First-principles data

HfFeNiSi2 in I-4m2 was studied in MACE-MPA-0 (machine-learned potential), where its shear modulus (Hill average) equals 77.84 GPa, its Young's modulus (Hill average) equals 203.1 GPa, its elastic constant C11 equals 246.6 GPa, its elastic constant C12 equals 118.4 GPa, its elastic constant C13 equals 140.7 GPa and its elastic constant C33 equals 271.7 GPa. Within r2SCAN meta-GGA, Cu2BS3 in Cc is found to have a mean Bader basin volume (Cu) of 12.6 Å³, a mean Bader basin volume (B) of 4.0 Å³ and a mean Bader basin volume (S) of 20.6 Å³. Within r2SCAN+rVV10, C14H13NO6 in P-1 is found to have a field gradient Vzz (N) of -2.74 ×10²¹ V/m², a field gradient's asymmetry (N) of 0.63, a quadrupole coupling size (N) of 1.35 MHz and a highest NQR line (N) of 1.23 MHz. Co2Pt2O7 in Fd-3m was studied in r2SCAN+U, where its permittivity at 633 nm (ε1) equals 2.3 and its permittivity at 633 nm (ε2) equals 2.7.